{"formula": "AgCu2PS4", "sg": "Pmn21", "xc": "r²SCAN shifted to the HSE06 gap", "refractive index na at 589 nm": 2.84, "refractive index at 589 nm for light polarized along b": 2.88, "c-axis refractive index at 589 nm": 2.90}
{"formula": "triclinic ZnAu2(CN)8·8H2O", "sg": "P-1", "xc": "r²SCAN+rVV10 shifted to the HSE06 gap", "n (λ = 589 nm, E at 10° to a)": 1.50, "refractive index at 589 nm in a direction 27° from the b axis": 1.67, "refractive index at 36° from [001] at a wavelength of 589 nm": 1.71}
{"formula": "tetragonal InPdLiF6", "sg": "P4_2nm", "xc": "r²SCAN shifted to the HSE06 gap", "refractive index at 589 nm (E ⊥ c)": 1.56, "c-axis refractive index at 589 nm": 1.59}
{"formula": "orthorhombic CrCo2NaF8", "sg": "Cmmm", "xc": "r²SCAN+U shifted to the HSE06 gap", "refractive index na at 589 nm": 1.55, "refractive index at 589 nm for light polarized along b": 1.53, "c-axis refractive index at 589 nm": 1.56}
{"formula": "rhombohedral Mn3MgI8", "sg": "R-3m", "xc": "r²SCAN+U+rVV10 shifted to the HSE06 gap", "refractive index at 589 nm (E ⊥ c)": 2.25, "c-axis refractive index at 589 nm": 2.18}
{"formula": "monoclinic V2HfSrO8", "sg": "C2/m", "xc": "r²SCAN shifted to the HSE06 gap", "refractive index nearly perpendicular to (100) at a wavelength of 589 nm": 1.96, "refractive index at 589 nm for light polarized along b": 1.97, "refractive index at 5° from [001] at a wavelength of 589 nm": 2.03}
{"formula": "tetragonal Ni4Zr2HfSb4", "sg": "I-42m", "xc": "r²SCAN shifted to the HSE06 gap", "refractive index at 589 nm (E ⊥ c)": 5.09, "c-axis refractive index at 589 nm": 5.74}
{"formula": "orthorhombic thulium manganite", "sg": "Pnma", "xc": "r²SCAN+U shifted to the HSE06 gap", "refractive index na at 589 nm": 2.37, "refractive index at 589 nm for light polarized along b": 2.25, "c-axis refractive index at 589 nm": 2.48}
{"formula": "trigonal NaNiS2O8", "sg": "P-3", "xc": "r²SCAN+U shifted to the HSE06 gap", "refractive index at 589 nm (E ⊥ c)": 0.63, "c-axis refractive index at 589 nm": 0.47}
{"formula": "orthorhombic Nb2Cs5S4Cl9", "sg": "Immm", "xc": "r²SCAN+rVV10 shifted to the HSE06 gap", "refractive index na at 589 nm": 1.98, "refractive index at 589 nm for light polarized along b": 1.95, "c-axis refractive index at 589 nm": 2.11}
{"formula": "orthorhombic BaSeCl", "sg": "Immm", "xc": "r²SCAN+rVV10 shifted to the HSE06 gap", "refractive index na at 589 nm": 1.97, "refractive index at 589 nm for light polarized along b": 2.20, "c-axis refractive index at 589 nm": 1.95}
{"formula": "RaTcO3", "sg": "P63/mmc", "xc": "r²SCAN shifted to the HSE06 gap", "refractive index at 589 nm (E ⊥ c)": 2.52, "c-axis refractive index at 589 nm": 2.84}